formula & symmetry & system & theory & remark & result \\
\hline
orthorhombic CoMgBO4 & Pnma & - & r2SCAN+U shifted to the HSE06 gap & - & long-wavelength refractive index 1.96; high-frequency relative permittivity 3.85; index of refraction n for 589 nm light 2.01; double refraction at long wavelengths 0.139; birefringence (λ = 589 nm) 0.160; Abbe no. 26 \\
VN on diamond(001) & - & - & r2SCAN with HSE06 band edges & this method failed its lab check & electron barrier height 4.34 eV; hole barrier height 0.96 eV \\
hexagonal AgCsBrF & P63mc & - & r2SCAN+rVV10 & - & volume per atom 29.4 Å³/atom \\
tetragonal AgMnLa2As2O2 & P-4m2 & T/K = 300 & r2SCAN meta-GGA & - & 3rd-order/2nd-order force ratio in percent for thermal displacements with classical statistics 18; percentage contribution of four-phonon processes to the scattering of heat-carrying phonons 9; Wigner coherence term as a percentage of total κL 3 \\